Task: estimate the r2SCAN meta-GGA result for Al<sub>2</sub>FeSSe<sub>3</sub> in P1 (temperature: 300 K).
Answer: frequency below which heat is carried in 100 nm grains (50%) 52 cm-1 and frequency below which heat is carried in 100 nm grains (90%) 113 cm-1

Task: estimate the r2SCAN meta-GGA result for pyrite-type SnO2 in Pa-3 (at 600 K).
Answer: frequency below which heat is carried in 100 nm grains (50%) 121 cm-1 and frequency below which heat is carried in 100 nm grains (90%) 266 cm-1